First-principles data

Q: What does r2SCAN with HSE06 band edges give for a Si vacancy defect in Ba2Si5N8 (space group Pmn2_1) (Wyck. 2a, frac. coords. 0 0.6 0.47) (remark: further charges may be stable)?
A: The transition level ε(-3/-4) measured from the VBM is 2.85 eV and the transition level ε(-3/-4) measured down from the CBM is 1.28 eV.

Task: estimate the r2SCAN+rVV10 with HSE06 band edges result for a Sb-on-Ga antisite defect in GaAlSb2 (space group I-42d).
Answer: transition level ε(-1/-2) measured from the VBM 1.39 eV and transition level ε(-1/-2) measured down from the CBM 0.03 eV

Task: estimate the HSE06 hybrid DFT result for a Mg-on-Ti antisite defect in Mg6TiO8 (space group Fm-3m) (remark: further charges may be stable).
Answer: transition level ε(-1/-2) measured from the VBM 1.56 eV and transition level ε(-1/-2) measured down from the CBM 3.91 eV

Task: estimate the HSE06 hybrid DFT result for an O-on-F antisite defect in Al2GeO4F2 (space group Pnma).
Answer: transition level ε(+1/0) measured from the VBM 0.04 eV, transition level ε(+1/0) measured down from the CBM 6.43 eV, transition level ε(0/-1) measured from the VBM 2.81 eV and transition level ε(0/-1) measured down from the CBM 3.66 eV

Q: What does r2SCAN with HSE06 band edges give for an As atom occupying a Se lattice site in wurtzite ZnSe (remark: further charges may be stable)?
A: The transition level ε(0/-1) measured from the VBM is 0.70 eV and the transition level ε(0/-1) measured down from the CBM is 1.75 eV.
In the lab, ZnSe (F-43m) shows a defect level above the valence band of 0.7 eV (for As, acceptor, on Se site) and a defect level above the valence band of 110 meV (for As, acceptor).

Q: What does r2SCAN+rVV10 with HSE06 band edges give for an As vacancy defect in RbGe3As3 (space group Pnma) (Wyckoff position 4c at (0.12, 0.25, 0.42)) (remark: further charges may be stable)?
A: The transition level ε(+1/0) measured from the VBM is 0.49 eV and the transition level ε(+1/0) measured down from the CBM is 0.74 eV.

Task: estimate the DD-RSH-CAM result for a K atom occupying a Ba lattice site in BaHf2O5 (space group C2/m) (Wyck. 2a, frac. coords. 0 0 0) (remark: further charges may be stable).
Answer: transition level ε(0/-1) measured from the VBM 1.94 eV and transition level ε(0/-1) measured down from the CBM 4.56 eV

Task: estimate the HSE06 hybrid DFT result for Na on Ca's site next to O on F's site in CaF2 (space group Fm-3m) (remark: the host may rearrange around Na_Ca–O_F(+1); the host may rearrange around Na_Ca–O_F(0)).
Answer: transition level ε(+1/0) measured from the VBM 1.78 eV and transition level ε(+1/0) measured down from the CBM 7.67 eV

Task: estimate the r2SCAN with HSE06 band edges result for a Sb atom occupying a Ge lattice site in Sn7GeO16 (space group Immm) (remark: further charges may be stable; Its formation energy is below zero at every Fermi level, so either the crystal takes up this defect in bulk, or a competing phase that would limit it isn't listed).
Answer: transition level ε(+1/0) measured from the VBM 2.81 eV and transition level ε(+1/0) measured down from the CBM 0.02 eV

Q: What does r2SCAN with HSE06 band edges give for a N atom occupying an O lattice site in double perovskite Ba2DySbO6 (remark: 4f levels left out)?
A: The transition level ε(+1/0) measured from the VBM is 1.32 eV, the transition level ε(+1/0) measured down from the CBM is 4.31 eV, the transition level ε(0/-1) measured from the VBM is 2.23 eV and the transition level ε(0/-1) measured down from the CBM is 3.40 eV.

Task: estimate the r2SCAN with HSE06 band edges result for a Ba self-interstitial in Ba2ZnN2 (space group I4/mmm) (remark: further charges may be stable).
Answer: transition level ε(+2/+1) measured from the VBM 1.23 eV, transition level ε(+2/+1) measured down from the CBM 0.05 eV, transition level ε(+1/0) measured from the VBM 1.26 eV and transition level ε(+1/0) measured down from the CBM 0.01 eV

Q: What does r2SCAN+rVV10 with HSE06 band edges give for a Si atom occupying a N lattice site in C17H16N2 (space group P-1) (2i Wyckoff site with reduced coordinates (0.17, 0.87, 0.19))?
A: The transition level ε(+1/0) measured from the VBM is 0.54 eV, the transition level ε(+1/0) measured down from the CBM is 3.04 eV, the transition level ε(0/-1) measured from the VBM is 2.35 eV and the transition level ε(0/-1) measured down from the CBM is 1.23 eV.